First-principles data

Within GGA-PBEsol, ordered In₀.₅Ga₀.₅Sb in P3m1 is found to have a unit cell volume of 125.8 Å³ and a number of atoms in the cell of 4.
Within r²SCAN+rVV10, V2Au in C2/m is found to have a unit cell volume (Z = 4) of 173.4 Å³.
the Y-Fe-Ga compound YFeGa₅ in P4/mmm was studied in GGA-PBEsol, where its unit cell volume equals 117.2 Å³ and its number of atoms in the cell equals 7.
Within r2SCAN meta-GGA, Ca3RuO6 in R-3 is found to have a conventional cell volume (hexagonal axes) of 819.0 Å³ and a number of formula units Z of 6.
Within r²SCAN+U, ruthenium vanadium oxide (RuVO₄) in Cc is found to have a conventional cell volume (Z = 4) of 246.5 Å³.
Within PBE+D3(BJ), AlBNP in P6̄m2 is found to have a cell volume (4 atoms) of 59.85 Å³.
Within r2SCAN meta-GGA, the Hf-Au-Al compound HfAu₃Al in Pm3̄m is found to have a unit cell volume of 268.5 Å³, a number of formula units Z of 3 and a volume per atom of 17.90 Å³.
Within PET-OMat-S (machine-learned potential), InGaAlN3 in P21 is found to have a unit cell volume (Z = 2) of 151.0 Å³.
Within GGA-PBEsol, lanthanum platinum germanide (LaPtGe₂) in Cmcm is found to have a cell volume V (16 atoms) of 330.9 Å³ and a volume per atom of 20.68 Å³.
Within GGA-PBEsol, the Ni-Ag compound Ni₂Ag₃ in R3̄m is found to have a unit cell volume (hexagonal axes, Z = 3) of 212.6 Å³.
Within GGA-PBEsol, SiGeO4 in P21 is found to have a cell volume (12 atoms) of 187.3 Å³ and a volume per atom of 15.61 Å³.
Within r2SCAN meta-GGA, Lu2TiO5 in C2/m is found to have a volume of the unit cell (32 atoms) of 395.2 Å³.
ordered Mg₀.₅Cd₀.₅S in P4̄m2 was studied in HSE06 hybrid DFT, where its unit cell volume equals 96.04 Å³ and its number of atoms in the cell equals 4.
lanthanum gallium silicide (LaGaSi) in P6₃/mmc was studied in r2SCAN meta-GGA, where its cell volume equals 269.9 Å³, its number of atoms in the cell equals 12 and its volume per atom equals 22.49 Å³.
defect chalcopyrite HgGa2Se4 in I-4 was studied in HSE06+D3, where its unit cell volume (Z = 2) equals 345.7 Å³ and its volume per atom equals 24.69 Å³.
the Ir-Co-Ag compound IrCo₄Ag₃ in P3m1 was studied in PET-OMat-S (machine-learned potential), where its volume of the unit cell equals 111.9 Å³ and its number of formula units Z equals 1.
Within r²SCAN+rVV10, rubidium zinc sulfide (Rb₂ZnS₂) in Ibam is found to have a unit cell volume of 563.6 Å³, a number of formula units Z of 4 and a volume per atom of 28.18 Å³.
the Ni-Mn-Al compound Ni₂MnAl in I4/mmm was studied in r2SCAN meta-GGA, where its unit cell volume (8 atoms) equals 95.92 Å³.
scandium niobium carbide (ScNbC₂) in P6₃/mmc was studied in GGA-PBEsol, where its unit cell volume (8 atoms) equals 91.85 Å³.
tungsten ruthenium phosphide (W₃Ru₃P₂) in Pm was studied in GGA-PBEsol, where its unit cell volume (8 atoms) equals 113.4 Å³.
CdPbSSe in R3m was studied in PET-OMat-S (machine-learned potential), where its volume of the unit cell (hexagonal axes) equals 303.3 Å³, its number of atoms in the cell equals 12 and its volume per atom equals 25.27 Å³.
Within rev-vdW-DF2, Cl₈CuSbSn₂ in P4mm is found to have a unit cell volume of 322.8 Å³ and a number of atoms in the cell of 12.
Within r2SCAN meta-GGA, copper mercury aluminum selenide (CuHg₂AlSe₄) in I4̄2m is found to have a unit cell volume (16 atoms) of 405.0 Å³.
Within PET-OMat-S+D3(BJ) (machine-learned potential), NaInSe2 in I-42d is found to have a unit cell volume (Z = 4) of 470.7 Å³.